Q: What does DFT-PBE give for BiFeO3 (R3m)?
A: The total spin moment is 0.00 μB/formula unit.

Q: What does DFT-r2SCAN give for Cs3LiO (P63/mcm)?
A: The total spin moment is 0.00 μB/formula unit.

Q: What does r²SCAN+U give for FeOs2O6 (C2/m)?
A: The total spin moment is 4.02 μB/formula unit.

Q: What does DFT-r2SCAN give for Y2CuS2Te2O14 (P-1) (remark: other calculations of this phase find no net moment)?
A: The total spin moment is 1.00 μB/formula unit.